Computed values

According to DFT (PBE), intermetallic Sr2HgSn [#225] has a cell volume of 532.6 Å³ and a number of atoms in the cell of 16.